| Compound | Symmetry | Theory | Result |
|---|---|---|---|
| PdTi | P4/mmm | PET-OMat-S (machine-learned potential) | conventional cell volume (Z = 1) 31.82 Å³ |
| Ti$_4$Zr$_2$NbTaAs$_4$ | Amm2 | r2SCAN meta-GGA | conventional cell volume 405.7 Å³; number of formula units Z 2 |
| orthorhombic TlI | - | r2SCAN+rVV10 | conventional cell volume 305.6 Å³; number of formula units Z 4 |
| InSb2AlAs4 | I-4 | DFT (PBEsol) | conventional cell volume 468.1 Å³; number of atoms in the cell 16 |